When a neutral F vacancy in Ba2CuO2F2 (#139) (35-atom host supercell) is calculated with r2SCAN, the mean outward shift of the defect site's first shell of neighbours is 0.070 Å and the largest shift of a host atom is 0.128 Å.

When a neutral Ru vacancy in Ru4Ir4Co (#139) (27-atom host supercell) is calculated with r2SCAN, the mean outward shift of the defect site's first shell of neighbours is 0.001 Å and the largest shift of a host atom is 0.029 Å.

We ran r2SCAN on a neutral Rb vacancy (next to 4 Cu, 4 S and 1 Te) in Rb2Cu2STe (#38) (36-atom host supercell) and found that its mean outward shift of the defect site's first shell of neighbours is 0.101 Å and its largest shift of a host atom is 0.248 Å.

We ran r2SCAN on a neutral Nb vacancy in CoNbGe2 (#129) (32-atom host supercell) and found that its mean outward shift of the defect site's first shell of neighbours is -0.033 Å and its largest shift of a host atom is 0.081 Å.

When a neutral Cr vacancy in chromium selenide bromide (#156) (27-atom host supercell) is calculated with r²SCAN+rVV10 (remark: doubtful), the mean outward shift of the defect site's first shell of neighbours is 0.047 Å and the largest shift of a host atom is 0.087 Å.

We ran r2SCAN on a neutral W vacancy in NbW2Mo8 (#12) (33-atom host supercell) and found that its mean outward shift of the defect site's first shell of neighbours is -0.009 Å and its largest shift of a host atom is 0.036 Å.

When a neutral Cu vacancy in LuCu2O4 (#88) (28-atom host supercell) is calculated with r2SCAN, the mean outward shift of the defect site's first shell of neighbours is 0.221 Å and the largest shift of a host atom is 0.300 Å.

When a neutral Co vacancy (next to 7 Fe and 1 Ge) in Fe5Co6Ge (#71) (24-atom host supercell) is calculated with r2SCAN, the mean outward shift of the defect site's first shell of neighbours is -0.071 Å and the largest shift of a host atom is 0.104 Å.

We ran r2SCAN on a neutral Ge-on-N antisite in Sc2GeN (#166) (28-atom host supercell) and found that its mean outward shift of the defect site's first shell of neighbours is 0.241 Å and its largest shift of a host atom is 0.275 Å.

We ran r2SCAN on a neutral Cr vacancy (14-fold site) in W4Cr5 (#139) (27-atom host supercell) and found that its mean outward shift of the defect site's first shell of neighbours is 0.004 Å and its largest shift of a host atom is 0.083 Å.

When a neutral Si vacancy (site 5 of 8) in SnGe5Si8 (#8) (28-atom host supercell) is calculated with r2SCAN, the mean outward shift of the defect site's first shell of neighbours is -0.535 Å and the largest shift of a host atom is 2.082 Å.

When a neutral Sc-on-In antisite (site 2 of 2) in Sc4NiIn3 (#123) (32-atom host supercell) is calculated with r2SCAN, the mean outward shift of the defect site's first shell of neighbours is 0.029 Å and the largest shift of a host atom is 0.334 Å.